{"compound": "Zr₂ScMg", "space_group": "Pmm2", "method": "SevenNet-l3i5 (machine-learned potential)", "cell volume [Å³]": 93.30, "number of formula units Z": 1}
{"compound": "Th5CdGe4", "space_group": "R3m", "method": "r2SCAN+rVV10", "unit-cell volume (hexagonal axes) [Å³]": 865.5, "number of atoms in the cell": 30}
{"compound": "Au₆BSi₂", "space_group": "P6̄2m", "method": "PET-OMat-S (machine-learned potential)", "volume of the unit cell (Z = 1) [Å³]": 155.6}
{"compound": "PbSnCd₂Ge₂P₂As₂", "space_group": "P1", "method": "r2SCAN", "unit cell volume (Z = 1) [Å³]": 245.4}
{"compound": "Bi₃CsO₅", "space_group": "P2₁/c", "method": "r2SCAN", "volume of the conventional unit cell (36 atoms) [Å³]": 743.0}
{"compound": "In₅PSb₄", "space_group": "Imm2", "method": "PET-MAD-S 1.6 (machine-learned potential)", "volume of the conventional unit cell [Å³]": 657.7, "number of formula units Z": 2, "volume per atom [Å³]": 32.88}
{"compound": "Al₂CuPt", "space_group": "Cmme", "method": "r2SCAN", "cell volume (Z = 4) [Å³]": 219.9}
{"compound": "HgCuRb₂Br₆", "space_group": "P2₁/c", "method": "r2SCAN+rVV10", "cell volume V [Å³]": 625.0, "number of formula units Z": 2}
{"compound": "Ga₃BP₃Sb", "space_group": "Amm2", "method": "HSE06", "conventional cell volume [Å³]": 316.4, "number of atoms in the cell": 16}
{"compound": "ZnMgO₂", "space_group": "P3m1", "method": "CHGNet 0.3.0 (machine-learned potential)", "conventional cell volume [Å³]": 118.7, "number of formula units Z": 3}
{"compound": "PtGdAs", "space_group": "P6̄m2", "method": "r2SCAN", "unit cell volume (Z = 1) [Å³]": 62.16}
{"compound": "Bi₂SnCa", "space_group": "P4/mmm", "method": "r2SCAN+rVV10", "volume of the conventional unit cell (Z = 1) [Å³]": 119.2}
{"compound": "YSi₂", "space_group": "P6/mmm", "method": "r2SCAN", "unit cell volume (Z = 1) [Å³]": 57.30}
{"compound": "wurtzite AlN", "space_group": "P63mc", "method": "LDA", "unit-cell volume (Z = 2) [Å³]": 41.08}
{"compound": "Mo₃WS₆Te₂", "space_group": "Imm2", "method": "PET-OMAD-S+D3(BJ) (machine-learned potential)", "unit cell volume [Å³]": 437.1, "number of atoms in the cell": 24}
{"compound": "Mo₃NbS₈", "space_group": "P6̄m2", "method": "rev-vdW-DF2", "volume of the unit cell [Å³]": 218.1, "number of formula units Z": 1}